First-principles data

Q: What does HSE06 + spin-orbit coupling give for n-type carriers in LaO9Ta3 (space group C2/m, No. 12)?
A: The maximum PF/τ at room temperature with a Seebeck coefficient of at least 100 μV/K in magnitude is 9.3 ×10¹⁰ W/(m K² s).

Q: What does r2SCAN + spin-orbit coupling give for hole-type charge carriers in silver gallate (AgGaO2) (space group Pna2_1, No. 33) (remark: The undoped crystal's own electrons and holes change the coefficient by 10 μV/K or more up to 10¹⁹ per cm³ at 600 K and up to 10²⁰ at 900 K, and the second set's often at heavier doping and lower temperature too. Those values, of which some even have their sign reversed, hang on the gap, and on giving electrons and holes the same relaxation time. r2SCAN usually makes a gap too narrow. HSE06 gives these bands a gap of 1.78 eV; The holes are so heavy that they may hop rather than move in bands, which the calculation assumes)?
A: The maximum power factor divided by relaxation time at room temperature is 13 ×10¹⁰ W/(m K² s), the maximum power factor divided by relaxation time at 600 K is 16 ×10¹⁰ W/(m K² s) and the maximum power factor divided by relaxation time at 900 K is 15 ×10¹⁰ W/(m K² s).

Q: What does r2SCAN + spin-orbit coupling give for hole-type charge carriers in AuGeTm (space group P6_3mc, No. 186) (remark: The undoped crystal's own electrons and holes change the coefficient by 10 μV/K or more up to 10²⁰ per cm³ at 300 K, up to 10²⁰ at 600 K and up to 10²⁰ at 900 K, and the second set's often at heavier doping and lower temperature too. Those values, of which some even have their sign reversed, hang on the overlap, and on giving electrons and holes the same relaxation time. r2SCAN can close a real gap)?
A: The maximum power factor divided by relaxation time at room temperature is 2.0 ×10¹⁰ W/(m K² s), the maximum power factor divided by relaxation time at 600 K is 7.8 ×10¹⁰ W/(m K² s) and the maximum power factor divided by relaxation time at 900 K is 16 ×10¹⁰ W/(m K² s).

Task: estimate the r2SCAN + spin-orbit coupling result for n-type carriers in molybdic anhydride (MoO3) (space group Cmcm, No. 63).
Answer: maximum power factor divided by relaxation time at room temperature 25 ×10¹⁰ W/(m K² s), maximum power factor divided by relaxation time at 600 K 52 ×10¹⁰ W/(m K² s) and maximum power factor divided by relaxation time at 900 K 77 ×10¹⁰ W/(m K² s)